| Compound | Symmetry | Method | Result | experimental value |
|---|---|---|---|---|
| ZnLa | Pnma, no. 62 | r2SCAN meta-GGA | ΔE_hull 31 meV/atom; cohesive energy (E_coh) 3.00 eV/atom; density of states at the Fermi energy 0.65 per eV per atom; γ_bare 3.06 mJ/(mol K²); density ρ 6.25 g cm⁻³ | - |
| IrRhNiNb | Pmmm, no. 47 | r2SCAN meta-GGA | ΔE_hull 27 meV/atom; cohesive energy (E_coh) 6.41 eV/atom; density of states at the Fermi energy 0.38 per eV per atom; γ_bare 3.60 mJ/(mol K²); density ρ 13.33 g cm⁻³; formation energy with SOC -0.497 eV/atom | - |
| BiPdYb | F-43m, no. 216 | r2SCAN+rVV10 | ΔE_hull 0.0 meV/atom; cohesive energy (E_coh) 3.96 eV/atom; density of states at the Fermi energy 2.07 per eV per atom; γ_bare 14.61 mJ/(mol K²); density ρ 10.97 g cm⁻³; formation energy with SOC -0.878 eV/atom | Sommerfeld coefficient 240 mJ/(mol K²) (heavy-fermion low-temperature C/T) |
| CuPdRhV | P4mm, no. 99 | r2SCAN meta-GGA | ΔE_hull 57 meV/atom; cohesive energy (E_coh) 4.76 eV/atom; density of states at the Fermi energy 0.34 per eV per atom; γ_bare 3.24 mJ/(mol K²); density ρ 9.97 g cm⁻³ | - |